First-principles data

Compound, Symmetry, Method, Incompressibility [GPa]
MgAl2Te4, P-42m, r²SCAN+rVV10, 35